{"compound": "MgB₂C₂", "space_group": "Cmce, orthorhombic", "method": "DFT-r2SCAN", "calculated least direct gap slope with log volume [eV]": -0.53, "hydrostatic bulk modulus [GPa]": 144}
{"compound": "Ba₂Ca₃Sb₄", "space_group": "P2₁/c, monoclinic", "method": "r2SCAN+rVV10", "calculated least direct gap slope with log volume [eV]": 2.67, "hydrostatic bulk modulus [GPa]": 35.9}
{"compound": "C₂HK₅N₄", "space_group": "P4/ncc, tetragonal", "method": "r2SCAN+rVV10", "calculated least direct gap slope with log volume [eV]": -5.02, "hydrostatic bulk modulus [GPa]": 30.1}
{"compound": "Bi₃Se₄Br", "space_group": "C2/m, monoclinic", "method": "r2SCAN+rVV10", "calculated least direct gap slope with log volume [eV]": 0.56, "hydrostatic bulk modulus [GPa]": 33.5}
{"compound": "WTe2", "space_group": "P-6m2", "method": "r2SCAN+rVV10", "calculated least direct gap slope with log volume [eV]": -0.39, "hydrostatic bulk modulus [GPa]": 30.3}
{"compound": "AcMgH₅", "space_group": "Cmcm, orthorhombic", "method": "DFT-r2SCAN", "calculated least direct gap slope with log volume [eV]": 0.77, "hydrostatic bulk modulus [GPa]": 63.8}
{"compound": "Ba₂VS₄", "space_group": "P2₁/m, monoclinic", "method": "r2SCAN+rVV10", "calculated least direct gap slope with log volume [eV]": 2.19, "log moment slope with log volume": -0.05, "hydrostatic bulk modulus [GPa]": 29.0}
{"compound": "Li₈ThSe₆", "space_group": "R3̄, rhombohedral", "method": "DFT-r2SCAN", "calculated least direct gap slope with log volume [eV]": 0.35, "hydrostatic bulk modulus [GPa]": 37.1}